Computed values

- monoclinic MoAs2S (space group #12): DFT-r2SCAN Mo 4d electron count per atom (filled states) 5.2, occupied Mo 4d band centre relative to E_F -3.15 eV, As 4s electron count per atom (filled states) 1.7, occupied As 4s band centre relative to E_F -10.71 eV, As 4p electron count per atom (filled states) 3.2, occupied As 4p band centre relative to E_F -3.16 eV
- La3Ge2Si2 (space group C2/m): DFT-r2SCAN Ge 4p electron count per atom (filled states) 2.9, occupied Ge 4p band centre relative to E_F -2.17 eV, Si 3p electron count per atom (filled states) 2.7, occupied Si 3p band centre relative to E_F -3.55 eV